Cs2Y2PaSe6 in C2/m, at 600 K by r2SCAN+rVV10 → cubic forces at classical thermal displacements percent of harmonic 29, four phonon percent of heat carrying phonons scattering 13, tunnelling percent of conductivity 17
C₁₄H₁₈N₂O₅Zn in C2/c by r2SCAN+rVV10 → calculated band gap 2.4 eV
YBiTe3 in P21/m by hybrid DFT (HSE06) → calculated band gap 1.5 eV
Er₅Sb₃ in P6₃/mcm by r2SCAN+rVV10 → mean Bader basin volume (Er) 20.0 Å³, mean Bader basin volume (Sb) 36.1 Å³
Gd₂Ni₈PbGe in Immm by DFT-PBEsol → density of states within about 0.4 eV of the Fermi level 0.776 states/eV per atom, spin polarisation near the Fermi level -0.01 %, largest spin moment on one atom 6.951 μB
CsCu₃S₂ in C2/m by DFT (r2SCAN) → calculated least direct gap 1.00 eV
delta′-LiAl₃ in Pm-3m by DFT (r2SCAN) → bulk modulus 71 GPa
CeAcVN₄ in Cmcm by DFT (r2SCAN) → interband ε2 (3 eV) 10, interband ε2 (5 eV) 5.2